{"formula": "Pb2Tl2KCs", "sg": "P4mm, tetragonal", "xc": "PET-MAD-S 1.6 (machine-learned potential)", "unit cell volume (6 atoms) [Å³]": 239.3}
{"formula": "LaCu2SiAs", "sg": "I4mm", "xc": "AM05", "conventional cell volume [Å³]": 171.2, "number of formula units Z": 2, "volume per atom [Å³]": 17.12}
{"formula": "ZnCdSeTe", "sg": "P3m1, trigonal", "xc": "DFT-PBE", "unit cell volume [Å³]": 116.8, "number of formula units Z": 1, "volume per atom [Å³]": 29.20}
{"formula": "copper (Cu)", "xc": "DFT-r2SCAN", "volume of the unit cell (4 atoms) [Å³]": 45.78, "volume per atom [Å³]": 11.45}
{"formula": "MoTiS4", "sg": "R3m, rhombohedral", "xc": "rVV10", "volume of the conventional unit cell (hexagonal axes, 18 atoms) [Å³]": 340.6}
{"formula": "Ba8Pd3Au", "sg": "R-3m", "xc": "r2SCAN+rVV10", "volume of the conventional unit cell (hexagonal axes) [Å³]": 1615, "number of formula units Z": 3}
{"formula": "Ti4ZrSe10", "sg": "P-3m1, trigonal", "xc": "rVV10", "unit-cell volume [Å³]": 346.4, "number of atoms in the cell": 15}
{"formula": "MnNa3K6Sb4", "sg": "P6_3/mmc, hexagonal", "xc": "DFT-PBE", "unit cell volume [Å³]": 969.9, "number of atoms in the cell": 28, "volume per atom [Å³]": 34.64}
{"formula": "Mg8As4BrCl3", "sg": "R-3m, rhombohedral", "xc": "PBE+D3", "conventional cell volume (hexagonal axes, 48 atoms) [Å³]": 1055}
{"formula": "trinickel aluminide (Ni3Al)", "sg": "I4/mmm, tetragonal", "xc": "DFT-PBEsol", "conventional cell volume [Å³]": 87.59, "number of formula units Z": 2}
{"formula": "CoSeO3·H2O", "sg": "P2_1/c, monoclinic", "xc": "r2SCAN+U+rVV10", "volume of the conventional unit cell (Z = 4) [Å³]": 344.3, "volume per atom [Å³]": 10.76}
{"formula": "Sn3Si5GeC3", "sg": "Cm, monoclinic", "xc": "HSE03", "cell volume V [Å³]": 436.3, "number of formula units Z": 2, "volume per atom [Å³]": 18.18}
{"formula": "MnOF", "sg": "Pmmn, orthorhombic", "xc": "r2SCAN+rVV10", "conventional cell volume (Z = 2) [Å³]": 64.98}
{"formula": "CuAu3Sc4", "sg": "P4/mmm, tetragonal", "xc": "DFT-r2SCAN", "volume of the unit cell (Z = 1) [Å³]": 150.7, "volume per atom [Å³]": 18.84}
{"formula": "Fe2Bi2O5", "sg": "Pna2_1, orthorhombic", "xc": "r2SCAN+U+rVV10", "unit cell volume [Å³]": 502.6, "number of formula units Z": 4}
{"formula": "Ba2Ir2Zn", "sg": "Immm", "xc": "PET-OMat-S (machine-learned potential)", "unit cell volume (Z = 2) [Å³]": 257.1}
{"formula": "CuHg2InSe4", "sg": "Cm", "xc": "DFT-PBEsol", "cell volume [Å³]": 422.8, "number of atoms in the cell": 16}
{"formula": "Ti2Pb4Sb2O13", "sg": "Imm2, orthorhombic", "xc": "PET-OMat-S (machine-learned potential)", "conventional cell volume (Z = 2) [Å³]": 588.2, "volume per atom [Å³]": 14.00}
{"formula": "ScYLa6", "sg": "P4/mmm, tetragonal", "xc": "DFT-r2SCAN", "volume of the unit cell (8 atoms) [Å³]": 283.0, "volume per atom [Å³]": 35.38}
{"formula": "TaAu3Se4", "sg": "P-42m, tetragonal", "xc": "DFT-PBEsol", "unit cell volume [Å³]": 187.4, "number of formula units Z": 1, "volume per atom [Å³]": 23.42}
{"formula": "HfPtPdS6", "sg": "P3m1, trigonal", "xc": "optB86b-vdW", "unit cell volume (9 atoms) [Å³]": 176.2}
{"formula": "Cu5Hg", "sg": "P-62m, hexagonal", "xc": "PET-MAD-S 1.6 (machine-learned potential)", "unit cell volume [Å³]": 78.73, "number of atoms in the cell": 6}
{"formula": "rock-salt germanium monosulfide", "xc": "r2SCAN+rVV10", "unit-cell volume (8 atoms) [Å³]": 154.5}
{"formula": "tellurium dioxide (TeO2)", "sg": "P6_2, hexagonal", "xc": "DFT-r2SCAN", "unit cell volume [Å³]": 162.5, "number of formula units Z": 3}
{"formula": "ScCuSi", "sg": "Pnma", "xc": "PET-OMat-S (machine-learned potential)", "unit cell volume (Z = 4) [Å³]": 188.3}
{"formula": "Cu2InGaTe4", "sg": "I-4", "xc": "DFT-HSE06", "cell volume (16 atoms) [Å³]": 465.7}
{"formula": "PtHf2S5Se", "sg": "P3m1, trigonal", "xc": "rVV10", "cell volume (9 atoms) [Å³]": 198.4}
{"formula": "Mn2HfO3", "sg": "P-62c, hexagonal", "xc": "DFT-r2SCAN", "volume of the unit cell (12 atoms) [Å³]": 138.9}
{"formula": "ScCN2F", "sg": "Cmcm, orthorhombic", "xc": "DFT (LDA)", "volume of the unit cell (20 atoms) [Å³]": 194.7}
{"formula": "Ba2OTe", "sg": "P4/nmm, tetragonal", "xc": "r2SCAN+rVV10", "volume of the unit cell (8 atoms) [Å³]": 253.7, "volume per atom [Å³]": 31.71}
{"formula": "sulvanite copper niobium sulfide", "sg": "P-43m, cubic", "xc": "r2SCANh", "volume of the unit cell (Z = 1) [Å³]": 166.3, "volume per atom [Å³]": 20.79}
{"formula": "NiSrO2", "sg": "Pnma, orthorhombic", "xc": "DFT-r2SCAN", "cell volume (16 atoms) [Å³]": 235.8}